## 4H-carborundum (P6₃mc), molybdenum substituting for carbon, 2b site (1/3, 2/3, 0.44), under the growth conditions most favorable for the defect
r2SCAN with HSE06 band edges results
remark: further charges may be stable
formation energy with Fermi level in mid gap: 8.44 eV

## CsBeF₃ (Pnma)
the Bethe-Salpeter equation (on r2SCAN's bands) results
binding energy of the lowest singlet exciton by the Bethe-Salpeter equation: 1.631 eV
height of the lowest singlet exciton above the lowest triplet: 161.5 meV
best-polarised oscillator strength of the first bright exciton: 1.8 per nm³
total oscillator strength of the first bright exciton: 0.61 per nm³
separation of the lowest singlet from the first that isn't dark: 0.000 meV
height of the first bright exciton above the lowest singlet: 0.000 meV

## CrMnCuAu (I4̄m2)
r2SCAN results
resistivity times mean free path along worst axis: 13.4 ×10⁻¹⁶ Ω m²
spin polarisation of current: 26 %

## stannite copper cadmium germanium selenide (I4̄2m)
r2SCAN results
lowest optical phonon at the zone centre (negative if imaginary): 46.85 cm⁻¹
mean lattice thermal conductivity at 300 K: 4.336 W/(m K)
lattice thermal conductivity across the c axis at 300 K: 4.519 W/(m K)
lattice thermal conductivity along the c axis at 300 K: 3.970 W/(m K)
mean lattice thermal conductivity at 300 K with a single isotope of each element: 4.382 W/(m K)

## Ba3SeS2 (P-3m1)
r2SCAN+rVV10 results
energy above hull: 4 meV/atom
cohesive energy: 5.02 eV/atom
density: 4.55 g/cm³

## CaMg6VO8 (P4/mmm), at 600 K
r2SCAN+U results
lattice thermal conductivity: 8.8 W/(m K)
isotopically pure lattice thermal conductivity: 8.8 W/(m K)
lattice thermal conductivity in 100 nm grains: 5.8 W/(m K)
lattice thermal diffusivity: 2.3 mm²/s
isochoric heat capacity: 3.84 MJ/(m³ K)
heat capacity weighted anharmonic linewidth percent of frequency: 4.0

## HfNi₆Al (P4/mmm)
r2SCAN results
shear modulus: 94.5 GPa
Young's modulus: 245 GPa
Poisson ratio: 0.30
density: 9.85 g/cm³
hydrostatic bulk modulus: 201 GPa
universal anisotropy index: 0.88

## Ti₀.₇Si₀.₃O₂ glass
r2SCAN results
remark: a learned potential made the glass
static dielectric constant: 14.289

## P6₃/mmc Co (101̄0) with a Pca2₁ ZrO₂ (210) overlayer
r2SCAN+rVV10 results
remark: an idealized interface; this method failed its lab check
inverse interface capacitance with frozen ions: 0.2 m²/F
added equivalent oxide thickness with frozen ions: 0.1 Å

## NaZnAs (P4/nmm), electrons as charge carriers
r2SCAN+SOC results
remark: The undoped crystal's own electrons and holes change the coefficient by 10 μV/K or more up to 10¹⁸ per cm³ at 900 K, and the second set's often at heavier doping and lower temperature too. Those values hang on the gap, and on giving electrons and holes the same relaxation time. r2SCAN usually makes a gap too narrow
Seebeck coefficient at 900 K (doping 1e+18 per cm³): -469 μV/K
Seebeck coefficient at 900 K (doping 1e+19 per cm³): -359 μV/K
Seebeck coefficient at 900 K (doping 1e+20 per cm³): -175 μV/K
Seebeck coefficient at 900 K (doping 1e+21 per cm³): -95 μV/K

## CaPt₃Si (I4mm), (100)-oriented surface, thickness t = 8.0 Å
HSE03 results
calculated band gap: 0.0 eV

## Rb₂(O₂)F₂ (P2₁/c)
r2SCAN results
hole mass (along c): 2.3 m_e
hole mass (along b): 2.4 m_e